Calculated properties

| Crystal | Space group | Method | Result |
|---|---|---|---|
| C8H6N6O5 | P-1 | r2SCAN+rVV10 | electron effective mass along a direction 9° from [101] 3.0 m₀; electron eff. mass (25° off the (100) normal) 6.5 m₀; electron effective mass at 10° from the normal to the ac plane 13 m₀ |
| ordered K0.2Na0.8F | C2/m | r2SCAN meta-GGA | electron effective mass along the b axis 0.56 m₀; electron effective mass along a direction 14° from [101] 0.57 m₀; electron effective mass along a direction 4° from [10−1] 0.58 m₀ |
| Zn2CuF6 | P21/c | r2SCAN meta-GGA | electron effective mass at 16° from the a axis 21 m₀ |
| AgB2O4 | I-42d | r2SCAN meta-GGA | in-plane electron effective mass m*ab 9.3 m₀; electron effective mass along c 31 m₀ |